DFT results

With DFT-PBEsol, we obtain for the (100) face of Ti3Ag in P4/nmm, #129 (5.7 Å thick layer) (remark: doubtful: the cells may differ in a second way, such as a distortion that only some of them made, so their differences needn't come from the stated change) a density of states within about 0.2 eV of the Fermi level of 1.254 states/eV per atom. Calculations on Zr2RuAl3 in R-3m, #166 with DFT-r2SCAN yield a density of states within about 0.2 eV of the Fermi level of 0.789 states/eV per atom, a Drude plasma energy (mean over directions) of 3.614 eV, a Drude plasma energy (in the basal plane) of 3.252 eV, a Drude plasma energy (along c) of 4.246 eV, a resistivity times mean free path, ρλ (mean over directions) of 13.29 10⁻¹⁶ Ω m² and a resistivity times mean free path, ρλ (in the basal plane) of 15.27 10⁻¹⁶ Ω m². With DFT-PBEsol, we obtain for Fe3Al2Si in P4/mmm, #123 (remark: doubtful: it relaxed to a cell whose proportions differ from the given one's by over 8%) a density of states within about 0.2 eV of the Fermi level of 0.951 states/eV per atom, a spin polarisation near the Fermi level of -36.12 %, a shear modulus (Hill average) of 127.5 GPa, a Young's modulus (Hill average) of 318.6 GPa, an elastic constant C11 of 345.4 GPa and an elastic constant C12 of 152.4 GPa. With DFT-HSE06, we obtain for YbScRh2Te2 in P-4m2, #115 a density of states within about 0.2 eV of the Fermi level of 0.375 states/eV per atom.